Simulation summary

| crystal | symmetry | case | theory | result |
|---|---|---|---|---|
| tetragonal ZrRu₂Zn | P4/mmm, No. 123 | - | DFT (PBEsol) | density of states within about 0.2 eV of the Fermi level 1.133 states/eV per atom; mean Fermi velocity 2.992 10⁵ m/s; shear modulus (Hill average) 69.87 GPa; Young's modulus (Hill average) 187.8 GPa; elastic constant C11 293.9 GPa; elastic constant C12 125.2 GPa |
| Fe3Pt3Sb2As | P-6 | on the lattice of Fe3Ni3Sb2As | optB88-vdW | density of states within about 0.2 eV of the Fermi level 0.659 states/eV per atom; spin polarisation near the Fermi level -40.14 %; largest spin moment on one atom 2.202 μB |
| rhombohedral CoNiCu₂(11-20) | R-3m, No. 166 | film 7.4 angstroms in thickness | r2SCAN meta-GGA | density of states within about 0.2 eV of the Fermi level 0.662 states/eV per atom; spin polarisation near the Fermi level -46.58 %; largest spin moment on one atom 2.007 μB |
| cubic TiNbVW | F-43m, No. 216 | - | DFT-LDA | density of states within about 0.2 eV of the Fermi level 1.568 states/eV per atom; mean Fermi velocity 4.052 10⁵ m/s |
| tetragonal SnS₃ | P4/nmm, No. 129 | - | DFT-LDA | density of states within about 0.2 eV of the Fermi level 0.241 states/eV per atom; shear modulus (Hill average) 16.48 GPa; Young's modulus (Hill average) 45.57 GPa; elastic constant C11 150.9 GPa; elastic constant C12 74.31 GPa; elastic constant C13 35.75 GPa |
| In4BAs3Sb2 | R3m | - | r2SCAN meta-GGA | density of states within about 0.2 eV of the Fermi level 0.072 states/eV per atom |
| Mg2NiPd | Fm-3m | on the lattice of Mg2NiCu | DFT-LDA | density of states within about 0.2 eV of the Fermi level 0.496 states/eV per atom; mean Fermi velocity 5.903 10⁵ m/s; largest spin moment on one atom 0.000 μB |
| La2Ni4ZnGa3 | P-4m2 | +1.2% uniaxial strain along [110] | DFT (PBEsol) | density of states within about 0.2 eV of the Fermi level 0.778 states/eV per atom; uniaxial stress, positive in tension 0.047 GPa |
| orthorhombic Mg₂PtPd₃ | Cmmm, No. 65 | biaxial ε_∥ = +1.5%, (001) plane | DFT (PBEsol) | density of states within about 0.2 eV of the Fermi level 0.441 states/eV per atom; energy relative to the unstrained cell 1.964 meV/atom; mean in-plane stress, positive in tension 1.454 GPa |
| ScIrGa2 | Cmcm | +1.5% uniaxial strain along [010] | HSE06 hybrid DFT | density of states within about 0.2 eV of the Fermi level 0.474 states/eV per atom; energy relative to the unstrained cell 1.836 meV/atom; uniaxial stress, positive in tension 2.279 GPa |
| orthorhombic Ti₃InC | Cmmm, No. 65 | - | MVS | density of states within about 0.2 eV of the Fermi level 0.531 states/eV per atom |
| tetragonal Mn₂SnAl | P4/mmm, No. 123 | - | HSE06 hybrid DFT | density of states within about 0.2 eV of the Fermi level 0.430 states/eV per atom; spin polarisation near the Fermi level -46.58 %; largest spin moment on one atom 3.576 μB |